With r²SCAN+rVV10, we obtain for I-42d ZnGeP2(110) on I-42d CuGaSe2(110) (remark: not checked against measurements) an Ev(ZnGeP2) - Ev(CuGaSe2) of -0.29 eV and an Ec(ZnGeP2) - Ec(CuGaSe2) of 0.53 eV.